DFT results

| crystal | space group | theory | result |
|---|---|---|---|
| orthorhombic As1 Fe2 Nb1 P1 Zr1 | #31 | HSE03 | theoretical electronic band gap 0.0 eV |
| KFeIO6 | P312 | r2SCAN | cohesion energy 3.66 eV atom⁻¹; mass per unit volume 3.98 g cm⁻³; energy of formation including the spin-orbit interaction -1.000 eV atom⁻¹ |
| trigonal Hf1 Se6 W1 Zr1 | #149 | optB88-vdW | D(E) averaged from about 0.2 eV below to about 0.2 eV above EF 0.637 states/eV per atom |
| AlAmO3 | I4/mcm | HSE06 | theoretical electronic band gap 2.5 eV |